Y3Pd12In [P4/mmm] was studied in r2SCAN, where its volume of the unit cell equals 270.2 Å³ and its number of formula units Z equals 1.

B5N4P [I-4m2] was studied in SG4, where its cell volume equals 136.0 Å³, its number of atoms in the cell equals 20 and its volume per atom equals 6.801 Å³.

Within vdW-DF-cx, NbIr [P4/mmm] is found to have a unit cell volume (Z = 1) of 31.60 Å³.

Within r2SCAN, Zr3Ni3Ga8 [C2/m] is found to have a unit cell volume of 433.7 Å³ and a number of atoms in the cell of 28.